Computed values

With rVV10, we obtain for W2S3Se (space group P3m1) a cell volume of 115.8 Å³, a number of formula units Z of 1 and a volume per atom of 19.30 Å³.